{"formula": "tetragonal BaV2HfO6 (barium vanadium hafnium oxide)", "sg": "P4/mmm, No. 123", "xc": "r2SCAN meta-GGA", "unit cell volume [Å³]": 114.4, "number of formula units Z": 1}
{"formula": "orthorhombic Rb4BaS3 (rubidium barium sulfide)", "sg": "Cmcm, No. 63", "xc": "r2SCAN+rVV10", "unit cell volume (Z = 4) [Å³]": 1528, "volume per atom [Å³]": 47.74}